Simulation summary

| crystal | symmetry | theory | remark | total magnetic moment per formula unit [μB] |
|---|---|---|---|---|
| ZrMnO₃ | P6₃cm | r²SCAN+U | - | 1.67 |
| Ca2CoTaO6 | P21/c | r²SCAN+U | - | 0.00 |
| MnKRb₂O₄ | Imm2 | r²SCAN+U | - | 2.0 |
| Fe2Pd3Pt4 | C2/m | r²SCAN | - | 8.93 |
| V₂NaCsO₆ | C2/c | r²SCAN | - | 0.00 |
| K₃AsSe₄ | Pnma | r²SCAN | - | 0.00 |
| VTi₂S₂Se₄ | P3m1 | LDA | - | 0.40 |
| Pb2BiCl | P63/mmc | r²SCAN+rVV10 | - | 0.00 |
| TcP2 | Pnnm | r²SCAN+rVV10 | - | 0.00 |
| GaLiN | P3̄m1 | r²SCAN | - | 0.00 |
| IrScBaO₆ | P312 | BEEF-vdW | other calculations of this phase find no net moment | 2.00 |
| Ag2InGaS4 | I-42m | HSE | - | 0.00 |
| CoTiSr₄O₈ | Cmmm | SOGGA11 | other calculations of this phase find no net moment | 1.00 |
| MoCoN₂ | P6₃/mmc | HSE | other calculations of this phase find no net moment | 3.0 |
| Cu₂UO₁₀As₂ | C2/m | r²SCAN | - | 0.00 |
| GaBa₄SbO₈ | Cmmm | r²SCAN | - | 0.00 |
| RuKF₆ | R3̄ | GGA-PBEsol | other calculations of this phase find no net moment | 3.00 |
| In₅Y₃ | Cmcm | r²SCAN | - | 0.00 |
| D023 Pd₃Mn | I4/mmm | HSE | not the ground state | 5.11 |
| hexagonal Al₄SiC₄ | - | GGA-PBE | - | 0.00 |
| GdLi₃Sb₂ | P3̄m1 | HSE | other calculations of this phase find no net moment | 7.00 |
| SrCdO2 | R-3m | r²SCAN+rVV10 | - | 0.00 |
| NiNb₃Si₃ | C2/m | GGA-PBEsol | - | 0.00 |
| MnCoSiO₄ | Cc | r²SCAN+U | - | 0.00 |